Computed values

r²SCAN+U, an upper bound gives tetragonal Y$_2$Mo$_2$O$_7$ (I4$_1$/a) a potential well depth ΔE of the polar state of 0.0 meV/atom and a polarization switching barrier of 0.0 meV/atom.